Crystal & Space group & Case & Functional & Remark & Result \\
\hline
Na$_{2}$AgPO$_{4}$ & I-42m & point defect V$_\text{P}$ (q = 0), 32-atom cell & mBEEF & - & total spin magnetic moment of the cell 1 Bohr magnetons; maximum site-projected spin moment 0.324 Bohr magnetons \\
thortveitite-type Y$_{2}$Si$_{2}$O$_{7}$ & - & point defect Mn$_\text{Si}$, 1 in 6 & PBEsol+SOC & - & total spin magnetic moment of the cell 2.998 Bohr magnetons; maximum site-projected spin moment 2.486 Bohr magnetons; magnitude of the largest atomic orbital magnetic moment 0.054 Bohr magnetons \\
B3 ZnO & - & point defect P$_\text{O}$, 1 in 16 & r2SCAN & - & total spin magnetic moment of the cell 1 Bohr magnetons; maximum site-projected spin moment 0.277 Bohr magnetons \\
TeO$_{2}$ & P2$_{1}$2$_{1}$2$_{1}$ & point defect Ni$_\text{Te}$, 25% Ni & PBEsol+SOC & - & total spin magnetic moment of the cell 1.996 Bohr magnetons; maximum site-projected spin moment 1.499 Bohr magnetons; magnitude of the largest atomic orbital magnetic moment 0.162 Bohr magnetons \\
cesium potassium oxide (CsKO) & C2/m & point defect K$_\text{i}$ (q = 0), 36-atom cell & r2SCAN & doubtful & total spin magnetic moment of the cell 1 Bohr magnetons \\
CrOCl & - & N substituting for O in a sheet, 12.5% N & r2SCAN & - & total spin magnetic moment of the cell 23 Bohr magnetons; maximum site-projected spin moment 2.906 Bohr magnetons \\
K$_{2}$H$_{2}$FeOF$_{5}$ & C2/c & point defect V$_\text{F}$ (q = 0) (site 3 of 3), 44-atom cell & r²SCAN+rVV10 & - & total spin magnetic moment of the cell 19 Bohr magnetons; maximum site-projected spin moment 4.068 Bohr magnetons \\
2H beta-GaSe & - & point defect W$_\text{Ga}$, 1 in 16 & r²SCAN+D3(BJ)-ATM & - & total spin magnetic moment of the cell 1 Bohr magnetons; maximum site-projected spin moment 0.706 Bohr magnetons \\
HfSi2C3 & Imm2 & Lu substituting for Hf, 1 in 9 & r²SCAN+rVV10 & - & total spin magnetic moment of the cell 0.999 Bohr magnetons; maximum site-projected spin moment 0.187 Bohr magnetons \\
yttrium scandium aluminum nitride (YSc$_{2}$Al$_{3}$N$_{6}$) & P-3m1 & point defect V$_\text{Sc}$ (q = 0), 48-atom cell & BLYP & doubtful: the moment doesn't fit the electron count, so bands are partly filled on this k-mesh & total spin magnetic moment of the cell 1.707 Bohr magnetons; maximum site-projected spin moment 0.203 Bohr magnetons \\
cadmium iodide (CdI$_{2}$) & P-3m1 & point defect In$_\text{Cd}$ (site 3 of 3), 1 in 12 & r²SCAN+D3(BJ) & - & total spin magnetic moment of the cell 1 Bohr magnetons; maximum site-projected spin moment 0.321 Bohr magnetons \\
CsRbAg$_{2}$HfSe$_{4}$ & P2 & point defect V$_\text{Hf}$ (q = 0), 36-atom cell & TM & - & total spin magnetic moment of the cell 0.000 Bohr magnetons; maximum site-projected spin moment 0.233 Bohr magnetons \\